Crystal, Symmetry, Method, Result
PuZrF7, P21, r²SCAN, volume of the conventional unit cell (18 atoms) 303.5 Å³
RbCoSe2, I-4m2, HSE, unit cell volume (8 atoms) 205.0 Å³
Sc2IrPd, P4/mmm, rMS-RPBEl, volume of the unit cell (Z = 1) 69.71 Å³; volume per atom 17.43 Å³
antiperovskite Ti3AlC, -, LDA, cell volume 69.23 Å³; number of formula units Z 1